Computed values

crystal	symmetry	functional	result
CsI·2H$_2$O	P4mm	r2SCAN+rVV10	volume of the unit cell (8 atoms) 153.0 Å³; volume per atom 19.13 Å³
Cu$_2$TiZr	P4/mmm	DFT-r2SCAN	unit cell volume 63.24 Å³; number of formula units Z 1
Cs$_2$GeI$_4$Br$_2$	I4/mmm	r2SCAN+rVV10	conventional cell volume 700.2 Å³; number of atoms in the cell 18; volume per atom 38.90 Å³
ZnMgS$_2$	I$\bar{4}$2d	PET-OMAD-S (machine-learned potential)	unit cell volume 333.6 Å³; number of formula units Z 4